Simulation summary

* YNi2Ge2 (P4/nmm, #129): r²SCAN+rVV10 cell volume (10 atoms) 155.9 Å³, volume per atom 15.59 Å³
* B2NP (P-6m2, #187): MACE-MPA-0+D3(BJ) (machine-learned potential) unit cell volume (Z = 1) 45.08 Å³
* SnS2 (tin(IV) sulfide) (I-42d, #122): PBE (remark: doubtful: it relaxed to a cell whose proportions differ from the given one's by over 8%) unit cell volume (Z = 4) 370.3 Å³, volume per atom 30.86 Å³
* Ca3Ag2 (P-3m1, #164): PBEsol volume of the unit cell (Z = 1) 143.5 Å³
* Sn2IF3 (Cmcm, #63): HSE06 volume of the conventional unit cell 566.2 Å³, number of formula units Z 4
* Ga4AlP5 (I-4, #82): PBEsol unit-cell volume 403.3 Å³, number of formula units Z 2, volume per atom 20.16 Å³
* B33 nickel titanium (Cmcm, #63): r2SCAN volume of the conventional unit cell 108.1 Å³, number of atoms in the cell 8
* LiScZrCoCu2Al3 (Pm, #6): SG4 volume of the conventional unit cell (9 atoms) 139.6 Å³
* In3AlN4 (Pm, #6): PET-MAD-S 1.6 (machine-learned potential) unit cell volume 113.0 Å³, number of formula units Z 1
* TaPtPd4 (P2/m, #10): r²SCAN+rVV10 volume of the unit cell 90.41 Å³, number of atoms in the cell 6
* K3BiNb2O9 (P4mm, #99): PBE cell volume 207.5 Å³, number of atoms in the cell 15, volume per atom 13.83 Å³
* RbCaSbCl6 (P312, #149): LDA (remark: doubtful: it relaxed to a cell whose proportions differ from the given one's by over 8%) volume of the unit cell (Z = 1) 272.5 Å³, volume per atom 30.28 Å³